Calculated properties

Crystal & Space group & Method & Result \\
\hline
Sr2Co2O5 & P4/mmm & r²SCAN+U & in-plane (ab) electron effective mass 0.72 m₀; electron mass parallel to the c-axis 1.0 m₀ \\
BaAg2TiO4 & I222 & DFT-r2SCAN & a-axis electron effective mass 0.60 m₀; effective electron mass in the b direction 0.72 m₀; electron mass parallel to the c-axis 0.89 m₀ \\
Al2BiP & I-42d & r²SCAN+rVV10 & in-plane (ab) electron effective mass 0.26 m₀; electron mass parallel to the c-axis 0.95 m₀ \\
Pb2CoTeO6 & P-1 & r²SCAN+U & effective mass of electrons at an angle of 10° to [110] 0.52 m₀; effective mass of electrons at an angle of 24° to [1−11] 0.69 m₀; effective mass of electrons at an angle of 11° to [10−1] 0.77 m₀ \\
C16H14Cu2I2S2 & P-1 & r²SCAN+rVV10 & effective electron mass at 4° to the a direction 7.8 m₀; effective mass of electrons at an angle of 10° to [111] 48 m₀ \\
Nd2ThPN5 & I4/mcm & DFT-r2SCAN & in-plane (ab) electron effective mass 1.4 m₀; electron mass parallel to the c-axis 0.58 m₀ \\
CuPdBr4 & C2/m & r²SCAN+rVV10 & effective mass of electrons at an angle of 8° to [101] 3.8 m₀; effective electron mass in the b direction 5.8 m₀ \\
C12H12N2 & P-1 & r²SCAN+rVV10 & electron eff. mass (29° off the (100) normal) 2.5 m₀; effective mass of electrons at an angle of 8° to [10−1] 2.7 m₀; electron effective mass at 5° from the b axis 12 m₀ \\
K2FeGeO4 & I-4 & r²SCAN+U & in-plane (ab) electron effective mass 0.44 m₀; electron mass parallel to the c-axis 0.46 m₀ \\
PdTcI6 & C2/m & r²SCAN+rVV10 & [101]-direction electron mass 0.59 m₀; effective electron mass in the b direction 1.3 m₀; effective mass of electrons at an angle of 2° to [10−1] 11 m₀ \\
yttrium trifluoride & P6_3cm & DFT-r2SCAN & in-plane (ab) electron effective mass 13 m₀; electron mass parallel to the c-axis 4.1 m₀ \\
Rb2CaCl3F & Immm & r²SCAN+rVV10 & effective electron mass in the b direction 0.43 m₀; a-axis electron effective mass 0.44 m₀; electron mass parallel to the c-axis 0.48 m₀ \\
C5H9N9O2S & P-1 & r²SCAN+rVV10 & effective electron mass at 17° to the a direction 2.2 m₀; electron effective mass at 18° from the b axis 4.8 m₀ \\
C6H4Cl2O2 & P2_1/c & r²SCAN+rVV10 & electron effective mass along a direction 12° from the reciprocal axis c* 1.9 m₀; effective electron mass at 12° to the a direction 7.0 m₀; effective electron mass in the b direction 9.6 m₀ \\
Ca5CrN5 & C2/m & DFT-r2SCAN & effective electron mass in the b direction 0.48 m₀; electron effective mass along a direction 3° from the reciprocal axis c* 0.91 m₀; effective electron mass at 3° to the a direction 1.5 m₀ \\
Tl2ZnGeS4 & I-42m & r²SCAN+rVV10 & in-plane (ab) electron effective mass 0.57 m₀; electron mass parallel to the c-axis 0.20 m₀ \\
BaCrSn2Cl8 & P-1 & r²SCAN+U+rVV10 & [1−10]-direction electron mass 1.3 m₀ \\
KCoFe(PO4)2 & P2_1/c & r²SCAN+U & effective mass of electrons at an angle of 2° to [10−1] 40 m₀ \\
C11H8BrN3O & P-1 & r²SCAN+rVV10 & electron effective mass along a direction 7° from [001] 2.8 m₀; effective mass of electrons at an angle of 14° to [110] 8.2 m₀ \\
CaZn7O8 & P3m1 & DFT-r2SCAN & in-plane (ab) electron effective mass 0.24 m₀; electron mass parallel to the c-axis 0.25 m₀ \\
C5H10ClNO & P2_12_12_1 & r²SCAN+rVV10 & a-axis electron effective mass 3.8 m₀; effective electron mass in the b direction 4.5 m₀; electron mass parallel to the c-axis 6.5 m₀ \\
MnPtI6 & P-31m & r²SCAN+U+rVV10 & in-plane (ab) electron effective mass 3.0 m₀; electron mass parallel to the c-axis 1.2 m₀ \\
Tl4V3F10 & I4/mmm & r²SCAN+U & in-plane (ab) electron effective mass 0.58 m₀; electron mass parallel to the c-axis 3.4 m₀ \\
Pb2O(OH)I & C2/m & r²SCAN+rVV10 & effective electron mass at 19° to the a direction 0.29 m₀; effective electron mass in the b direction 0.84 m₀; electron effective mass along a direction 19° from the reciprocal axis c* 1.2 m₀ \\